First-principles data

NiAsF (No. 10) by r²SCAN => largest magnetic moment from the spin density integrated over an atomic sphere 1.51 μ_B
P2S7 (No. 14), selenium atom occupying a sulfur lattice site, Wyckoff site 4e at 0.03, 0.65, 0.82, growth conditions giving the lowest defect formation energy by r²SCAN+rVV10 with HSE06 band edges (remark: further charges may be stable) => formation energy (E_F = E_g/2) 0.16 eV
Ga2Ir2Ba (No. 70) by r²SCAN => Fermi-level DOS projected onto Ba 5d orbitals (per eV per Ba atom) 0.035, Fermi-level DOS projected onto Ir 5d orbitals (per eV per Ir atom) 0.044, Fermi-level DOS projected onto Ga 4s orbitals (per eV per Ga atom) 0.005, Fermi-level DOS projected onto Ga 4p orbitals (per eV per Ga atom) 0.051
Sn4Pd3Ir (No. 6) by r²SCAN (remark: metallic, and in good metals electrons carry most of the heat) => bulk-to-shear modulus ratio 2.74, longitudinal acoustic velocity 4.11 km/s, transverse sound velocity 2.04 km/s, average sound velocity 2.29 km/s, Debye temperature 254 K, minimum lattice thermal conductivity 0.63 W/(m·K)
In6NP4As (R3), +2% biaxial strain in the (0001) plane, other dimensions held by SevenNet-l3i5+D3(BJ) (machine-learned potential) (remark: without LO-TO splitting) => highest optical phonon frequency at Γ 374 cm⁻¹
GeSi3 (No. 10) by GFN1-xTB (tight binding) => cell volume per atom 22.5 Å^3/atom
Fe2NdGe2(001) surface (No. 139) by r²SCAN => work function Φ 2.27 eV
In2CO (R-3m) by HSE06 => incompressibility 141 GPa
Sr2RhZn2 (C2/m) by r²SCAN => calculated bandgap 0.00 eV
Sc2GeN (R-3m) by r²SCAN => ħω_p 4.03 eV, root-mean-square Fermi velocity 6.06 ×10⁵ m/s, resistivity–mean free path product (ρλ) 19.6 ×10⁻¹⁶ Ω m², ω_p,min 2.18 eV, ħω_p (max) 4.69 eV, resistivity scaling figure of merit ρλ for the best axis 15.0 ×10⁻¹⁶ Ω m²
Ge7Si9 (P1) by r²SCAN => electron density-of-states effective mass 1.1 mₑ, effective conduction band density of states (300 K) 2.8e+19 cm^-3, energy separation between the two lowest conduction bands 0.01 eV, hole effective mass m_h* 0.28 mₑ, valence-band density-of-states effective mass 0.81 mₑ, valence-band effective DOS at 300 K 1.8e+19 cm^-3
CdHgSe2 (No. 31), 300 K by r²SCAN+rVV10 => lattice thermal conductivity 0.58 W/(m·K), phonon thermal conductivity of the isotopically pure crystal 0.58 W/(m·K), κ_ph with boundary scattering for 100 nm grains 0.48 W/(m·K), phononic thermal diffusivity 0.41 mm²/s, isochoric heat capacity Cv 1.40 MJ/(m³ K), anharmonic linewidth/frequency (heat-capacity-weighted, %) 7.5